Task: estimate the r2SCAN meta-GGA result for cesium nickel oxide (Cs3NiO2) [P42/mnm] (remark: the magnetic order is undecided).
Answer: maximum atomic magnetic moment μ_max 0.82 μ_B, μ_0M 0.07 T and E(lowest non-FM order) − E(FM) 0.0 meV per magnetic atom

Q: What does AM05 give for Sc20TaGe11 [Amm2]?
A: The average DOS within approximately ±0.4 eV of the Fermi level is 0.753 states/eV per atom.